amorphous GaScO3 on 4H-SiC by r²SCAN with hybrid band edges (remark: a learned potential made the glass; this method failed a lab check: barrier for electrons) -> electron barrier 0.153 eV
In3SbSe2 [I4/mmm] by r²SCAN-L -> density of states within about 0.2 eV of the Fermi level 0.320 states/eV per atom
Ta4AlW5 [P4/mmm] by MS1 -> density of states within about 0.2 eV of the Fermi level 0.714 states/eV per atom
V3Rh3Ir2 [Immm, #71] by r²SCAN -> plasma frequency 4.64 eV, rms Fermi velocity 3.77 ×10⁵ m/s, resistivity times mean free path 9.79 ×10⁻¹⁶ Ω m², lowest plasma frequency 3.29 eV, highest plasma frequency 5.22 eV, resistivity times mean free path along best axis 7.87 ×10⁻¹⁶ Ω m²
La4BiSb3 [I4/mmm, #139] by r²SCAN+rVV10 -> shear modulus 32.9 GPa, Young's modulus 82.6 GPa, Poisson ratio 0.26, density 6.66 g/cm³, hydrostatic bulk modulus 56.3 GPa, universal anisotropy index 1.5
Mg2ScCr3Se8 [R-3m], at 300 K by r²SCAN -> cubic forces at classical thermal displacements percent of harmonic 18, four phonon percent of heat carrying phonons scattering 6, tunnelling percent of conductivity 2
SnS2 [Fd-3m, #227], S(i) center by HSE06 (remark: further charges may be stable) -> transition level above valence band (+4/+2) 0.44 eV, transition level below conduction band (+4/+2) 1.64 eV, transition level above valence band (+2/0) 0.93 eV, transition level below conduction band (+2/0) 1.14 eV
Rb2Se2 [P-62m, #189] by r²SCAN and r²SCAN+rVV10 -> highest polar longitudinal frequency 137 cm-1
La6Zn2Al [Immm, #71] by r²SCAN -> electrons per atom (filled shells, Al 3p) 2.1, band centre from the Fermi level (filled shells, Al 3p) -1.33 eV
Rh2PdGe2 [P4/mbm, #127] by HSE06 -> computed band gap 0.00 eV
orthorhombic Y2W3O12, hole carriers by HSE06 (remark: The holes are so heavy that they may hop rather than move in bands, which the calculation assumes) -> Seebeck coefficient at 300 K (doping 1e+18 per cm³) 735 μV/K, Seebeck coefficient at 300 K (doping 1e+19 per cm³) 537 μV/K, Seebeck coefficient at 300 K (doping 1e+20 per cm³) 340 μV/K, Seebeck coefficient at 300 K (doping 1e+21 per cm³) 149 μV/K
Co2Pd2Ni5 [C2/m, #12] by PBEsol+DMFT -> largest lasting moment of a d shell in the paramagnet 1.648 μB, largest instantaneous moment of a d shell 1.890 μB
film of NbPt on ZrO2 by r²SCAN (remark: a learned potential made the glass) -> work function of the parted electrode 4.046 eV, unrelaxed work of separation 3.188 J/m²
MgLa2CrO6 [R-3], -0.8% biaxial strain in the (0001) plane by r²SCAN -> strain normal to the (0001) plane 0.551 %
Ti3Rh2In3 [P-62m, #189] by r²SCAN -> colour CIELAB (L*) 78, colour CIELAB (a*) 0.00, colour CIELAB (b*) 2, colour CIELAB (C*) 2
IrSb2 [Pnnm, #58] by r²SCAN -> nearest neighbours (Ir–Sb) 2.64 Å
Al4C2SeS [I-4, #82], Ho(Al) center, in the growth that favours it most by r²SCAN with HSE06 band edges -> formation energy with Fermi level in mid gap 3.01 eV
2H-WS2 [P63/mmc, #194], Mo(W)-Va(W) associate by r²SCAN -> binding energy (positive if they attract) (Mo_W(0) + v_W(0) → Mo_W–v_W(0)) -0.09 eV, binding energy (positive if they attract) (Mo_W(0) + v_W(-1) → Mo_W–v_W(-1)) -0.02 eV, binding energy (positive if they attract) (Mo_W(0) + v_W(-2) → Mo_W–v_W(-2)) -0.01 eV
WHfS4 [P-6m2] by r²SCAN+D3(BJ) -> density of states within about 0.2 eV of the Fermi level 0.201 states/eV per atom
CuAl5Po8 [C2] by r²SCAN+rVV10 -> nearest neighbours (Cu–Po) 2.66 Å, nearest neighbours (Al–Po) 2.69 Å
RbPH2Cl8 [P-1, #2] by r²SCAN+rVV10 -> electron mass (at 22° from [1−11]) 1.9 m_e, electron mass (at 18° from [1−1−1]) 2.7 m_e, electron mass (at 14° from [110]) 9.7 m_e
Ca5TeSe4 (110) [I4/m, #87], terminated by a half layer of CaTe over CaSe by r²SCAN+rVV10 -> tensile surface stress averaged over directions 0.8 N/m
MgTlO6Cl [P312, #149] by WC (remark: doubtful: it includes the strain energy of another functional's geometry) -> energy of formation -0.39 eV per atom
Sr2AuPaS5 [Cmc21] by r²SCAN+rVV10 -> volume 24.0 Å³ per atom